First-principles data

Formula	Symmetry	Functional	Constant-volume heat capacity at 50 K [J/(mol K)]	Constant-volume heat capacity at 100 K [J/(mol K)]	Constant-volume heat capacity at 200 K [J/(mol K)]	Constant-volume heat capacity at 298 K [J/(mol K)]	Constant-volume heat capacity at 600 K [J/(mol K)]	Constant-volume heat capacity at 1000 K [J/(mol K)]
scandium tantalate (ScTaO4)	Pnc2, orthorhombic	DFT-r2SCAN	12.6	40.8	86.4	111.6	137.4	145.2
strontium thiogallate (SrGa2S4)	Cccm, orthorhombic	DFT-r2SCAN	44.8	93.8	141.4	157.5	170.1	172.9
chromium thiophosphate (CrPS4)	P-1, triclinic	r2SCAN+rVV10	24.6	61.8	106.8	126.0	142.8	147.0
Ta2Mg2O7	P-1, triclinic	DFT-r2SCAN	32	81	158	202	251	265
MgCoF6	R-3	r2SCAN+U	20.8	62.4	124.8	156.0	186.4	194.4
La2O6Se	C2/c, monoclinic	DFT-r2SCAN	36.0	86.4	144.9	174.6	207.9	217.8
PbB5O7F3	Cmc21, orthorhombic	DFT-r2SCAN	46	91	165	222	323	366
CuNbO3	P21/c	DFT-r2SCAN	21.0	47.5	82.5	100.0	117.0	122.0
W2CuYO8	P2/c, monoclinic	DFT-r2SCAN	48	106	184	227	275	290
Ga2InN3	Cmc21, orthorhombic	DFT-r2SCAN	16.2	44.4	84.0	109.2	136.8	144.6
MnNiMg14O16	Pmmm, orthorhombic	r2SCAN+U	19	144	442	595	739	778
RbInSe2O8	R-3, rhombohedral	DFT-r2SCAN	65	120	185	223	271	288
VNaO2	C2/m, monoclinic	r2SCAN+U	5.2	26.0	61.6	78.4	93.6	97.6
Pr3WO6Cl3	P63/m	DFT-r2SCAN	57	138	224	265	307	317
Sm2ZnS2O14Te2	P-1, triclinic	DFT-r2SCAN	80	185	302	372	466	500
HfNiF6	R-3, rhombohedral	r2SCAN+U	36.8	88.0	143.2	167.2	190.4	196.0
In2CaBa2P4	C2/m, monoclinic	r2SCAN+rVV10	77.4	144.9	196.2	210.6	220.5	223.2
CuVP2O8	P21/m, monoclinic	DFT-r2SCAN	23	71	146	193	259	283
orthorhombic YFeO3	Pnma	r2SCAN+U	11.5	37.5	78.5	98.5	117.0	122.0
MoDyO4F	P21/c, monoclinic	DFT-r2SCAN	26.6	65.1	110.6	133.7	160.3	168.7
RuSr3NaO6	R-3c, rhombohedral	DFT-r2SCAN	37	104	189	227	261	270
Sr3Cr2TiO9	C2	r2SCAN+U	42	125	238	296	350	364
Pd4Nb5P4	I4/m, tetragonal	DFT-r2SCAN	70	174	265	294	316	321
Fe3Y	P63/mmc, hexagonal	DFT-r2SCAN	23.2	62.0	87.6	94.0	98.4	99.2